With r²SCAN, we obtain for orthorhombic Sr3CrN4 in No. 62 a distance to the next valence band of 0.00 eV.